DFT results

| formula | symmetry | theory | remark | total magnetic moment [μB per formula unit] |
|---|---|---|---|---|
| Sn7GeO16 | Immm, No. 71 | HSE | - | 0.00 |
| Dy5Co19P12 | P-62m | r²SCAN | 4f moments left out | 9.07 |
| K3NaZn12O14 | Pm | r²SCAN+rVV10 | - | 0.00 |
| Mn2Fe8C | Cmmm, No. 65 | r²SCAN | - | 26.48 |
| KLuAgTe4 | P4/nmm, No. 129 | r²SCAN+rVV10 | - | 0.00 |
| MnRh5In4 | P4/mmm | HSE | - | 4.93 |
| IrSeSO8 | Cm, No. 8 | r²SCAN0 | another spin order may be lower | 1.00 |
| Y6CoBi2 | P21/c, No. 14 | r²SCAN | - | 0.00 |
| HNiOCl | R3m | PBEsol+SOC | other calculations of this phase find no net moment | 2.00 |
| Ru3Ge | Fm-3m, No. 225 | HSE | another spin order may be lower | 3.94 |
| MgRuSn2O6 | C2/m, No. 12 | MVS | another spin order may be lower | 0.58 |
| NaCl-type ZrSe | - | r²SCAN | - | 0.00 |
| MnFe3N4 | P-43m, No. 215 | r²SCAN | - | 2.55 |
| Ba5Bi6TeCl30 | C2, No. 5 | HSEsol | - | 0.00 |
| MnTaMoIr | F-43m, No. 216 | r²SCAN | doubtful; another spin order may be lower | 3.05 |
| BaCa2RhO5 | Immm, No. 71 | r²SCAN | - | 0.00 |
| AgFe2VO6 | I212121, No. 24 | GGA-PBE | - | 0.00 |
| K2FeGe3Se8 | P21 | GGA-PBE | in its own antiferromagnetic order | 0.00 |
| Ba2Co3IrCu2 | Pm, No. 6 | GGA-PBEsol | another spin order may be lower | 3.17 |
| zircon-type ScPO4 | I41/amd, No. 141 | r²SCAN+D4 | - | 0.00 |
| K2UBr6 | Fm-3m | r²SCAN | another spin order may be lower | 2.00 |
| FeZn7 | Fm-3m, No. 225 | GGA-PBEsol | - | 1.78 |
| Na2Co(CO3)(SO4) | P21, No. 4 | r²SCAN+U | - | 0.00 |
| Li2MnReO6 | R3, No. 146 | r²SCAN | the magnetic order is undecided | 1.0 |
| Na2Cr6O13 | C2/m, No. 12 | r²SCAN | another spin order may be lower | 11.99 |
| Nd8Cr7RuO24 | P-1, No. 2 | r²SCAN+U | 4f moments left out | 2.0 |
| Ho4Tl3 | I-43d, No. 220 | GGA-PBE | 4f moments left out | 0.00 |
| Ca2MgBe6Al3As9 | P63, No. 173 | r²SCAN | - | 0.00 |
| ZrVGe2 | Cmmm | r²SCAN | - | 0.01 |
| Li3AlGeSe5 | Pna21, No. 33 | r²SCAN | - | 0.00 |
| Hf2Ir2Co2ZnIn | P-4m2 | BLYP | other calculations of this phase find no net moment | 1.10 |
| Sr2Ru2Al2B | I4/mmm, No. 139 | r²SCAN | - | 0.00 |